Computed values

NbTiYO6 in P21/c, #14 | r2SCAN | effective mass of electrons 5.40 m_0
NiScGe in Pnma, #62, (010) face, t_film = 8.1 Å | PET-OMat-S (machine-learned potential) | surface formation energy 1.5 J/m²
V2Mg2BaO8 in I41/acd, #142 | HSE06 | calculated minimum direct band gap 5.27 eV | calculated band gap including spin-orbit coupling 5.22 eV
Co2MnHf8 in C2/m, #12 | r2SCAN | Hf 5d electron count per atom (filled states) 3.1 | Hf 5d-band center vs. E_F (occupied states) -1.96 eV | Mn 3d electron count per atom (filled states) 6.0 | Mn 3d-band center vs. E_F (occupied states) -1.29 eV | Co 3d electron count per atom (filled states) 7.9 | Co 3d-band center vs. E_F (occupied states) -1.89 eV